## tetragonal AlHgMgCuTe4 [#82]
r²SCAN with spin-orbit coupling results
r2SCAN+SOC band gap: 1.13 eV